Compound  Symmetry  Method  Intraband plasma frequency [eV]  Root-mean-square Fermi velocity [×10⁵ m/s]  ρ0λ product [×10⁻¹⁶ Ω m²]  Minimum plasma frequency [eV]  max. plasma freq. [eV]  Electrical resistivity times electron mean free path (ρ·λ) for transport along the best axis [×10⁻¹⁶ Ω m²]
Ce2ScB6C3  P6/mmm, hexagonal  DFT (r2SCAN)  3.21  3.23  16.6  3.20  3.22  16.5
SrMgAl  C2/m  DFT (r2SCAN)  3.38  4.50  21.5  2.48  3.82  17.4